tetragonal Ag4Sc3 in I4/mmm by DFT (r2SCAN) => volume of the conventional unit cell 272.9 Å³, number of formula units Z 2
hexagonal Au2La in P6/mmm by PET-OMAD-S (machine-learned potential) (remark: doubtful: it relaxed to a cell whose proportions differ from the given one's by over 8%) => volume of the conventional unit cell 68.78 Å³, number of formula units Z 1
hexagonal GaCoY in P-62m by DFT (r2SCAN) => volume of the conventional unit cell 160.3 Å³, number of formula units Z 3, volume per atom 17.81 Å³
Pd3PtS4 in Fmmm by PET-OMAD-S (machine-learned potential) => volume of the conventional unit cell (32 atoms) 586.7 Å³, volume per atom 18.33 Å³
rhombohedral Mg4N2BrI in R-3m by TM => volume of the conventional unit cell (hexagonal axes) 387.0 Å³, number of formula units Z 3
orthorhombic NbHf3CN2 in Imm2 by PET-OMat-S (machine-learned potential) => volume of the conventional unit cell (Z = 2) 185.8 Å³, volume per atom 13.27 Å³
hexagonal Zr2CBi in P63/mmc by DFT (r2SCAN) => volume of the conventional unit cell (8 atoms) 150.6 Å³, volume per atom 18.82 Å³
Hf2SnGeO8 in Pmmn by SevenNet-0 (machine-learned potential) => volume of the conventional unit cell 287.4 Å³, number of atoms in the cell 24, volume per atom 11.98 Å³
rhombohedral NiPdCoFe in R3m by DFT (PBE) => volume of the conventional unit cell (hexagonal axes, 12 atoms) 149.5 Å³
orthorhombic In5Rh2Ba in Immm by DFT (r2SCAN) => volume of the conventional unit cell 387.0 Å³, number of formula units Z 2
trigonal SrGeCO in P3m1 by rSCAN => volume of the conventional unit cell 76.46 Å³, number of atoms in the cell 4, volume per atom 19.12 Å³
cubic Co3O4 in Fd-3m by r²SCAN+U => volume of the conventional unit cell (56 atoms) 528.6 Å³
Cr3Si-type PtTa3 by PET-MAD-S 1.6 (machine-learned potential) => volume of the conventional unit cell 136.8 Å³, number of atoms in the cell 8, volume per atom 17.10 Å³
monoclinic Cu3InY2O6 in C2/m by DFT (PBEsol) => volume of the conventional unit cell (Z = 2) 352.0 Å³
Pa2ZnSi3 in P-6m2 by DFT (r2SCAN) => volume of the conventional unit cell 113.3 Å³, number of formula units Z 1
Li2RaSi2 in I4/mmm by DFT (r2SCAN) => volume of the conventional unit cell 234.5 Å³, number of atoms in the cell 10
tetragonal Bi2CdSr in I4/mmm by r²SCAN+rVV10 => volume of the conventional unit cell (16 atoms) 495.2 Å³
trigonal LaIn2NaP2 in P-3m1 by vdW-DF2 => volume of the conventional unit cell 158.6 Å³, number of formula units Z 1, volume per atom 26.43 Å³
OsSi2 in P4/mmm by DFT-LDA => volume of the conventional unit cell 43.38 Å³, number of atoms in the cell 3, volume per atom 14.46 Å³
orthorhombic AlNaP2S6 in Fdd2 by DFT (r2SCAN) => volume of the conventional unit cell 1886 Å³, number of atoms in the cell 80, volume per atom 23.57 Å³
monoclinic Co3Cd3Mg2O8 in Pm by SevenNet-l3i5 (machine-learned potential) (remark: not the ground state) => volume of the conventional unit cell 224.0 Å³, number of formula units Z 1, volume per atom 14.00 Å³
orthorhombic BeMgC4 in Cmmm by PET-MAD-S 1.6 (machine-learned potential) => volume of the conventional unit cell 137.5 Å³, number of formula units Z 2
SrAg3Zn2 in Cmcm by DFT (r2SCAN) => volume of the conventional unit cell (Z = 4) 502.1 Å³
monoclinic AlGa4BSb6 in Cm by MACE-MPA-0 (machine-learned potential) => volume of the conventional unit cell 665.8 Å³, number of atoms in the cell 24
tetragonal Ba4AsTe2I in I4/mmm by DFT (r2SCAN) => volume of the conventional unit cell 688.6 Å³, number of atoms in the cell 16
α-Zr2N2S by hybrid DFT (HSE06) => volume of the conventional unit cell 72.10 Å³, number of atoms in the cell 5, volume per atom 14.42 Å³
LiIrS2 in Pnma by r²SCAN+rVV10 => volume of the conventional unit cell 239.0 Å³, number of atoms in the cell 16, volume per atom 14.94 Å³
cubic CuNi4Ti in F-43m by hybrid DFT (HSE06) => volume of the conventional unit cell 278.9 Å³, number of atoms in the cell 24
InGaS2 in P2/m by DFT (r2SCAN) => volume of the conventional unit cell (8 atoms) 196.1 Å³
L12 NbRu3 in Pm-3m by SCAN+rVV10 => volume of the conventional unit cell (Z = 1) 57.22 Å³, volume per atom 14.31 Å³
monoclinic Sn2ReZrS8 in C2/m by HSE12s+SOC => volume of the conventional unit cell (Z = 2) 549.0 Å³
monoclinic MoV6 in C2/m by r²SCAN+SOC => volume of the conventional unit cell (14 atoms) 190.1 Å³